DFT results

[HSE06] Ta2SnO6 (No. 15): net magnetic moment = 0.00 μB/formula unit
[r2SCAN+rVV10] dithallium tritelluride (No. 15): total magnetic moment = 0.00 μB per formula unit
[r²SCAN] AlTi8Si3 (No. 89): total magnetic moment per formula unit = 0.00 μB
[r²SCAN] Os2TaTi (No. 225): net magnetic moment = 0.00 μB per formula unit
[r²SCAN] NbAlO3 (No. 8): total spin moment = 0.00 μB per formula unit
[r2SCAN+rVV10] AsTe (No. 225): magnetic moment = 0.00 μB/formula unit
[r²SCAN] NiPd (I41/amd): magnetic moment = 1.17 μB per formula unit
[r2SCAN+SOC] NiCuRb2Cl6 (No. 164) (remark: another spin order may be lower): magnetic moment = 3.00 μB per formula unit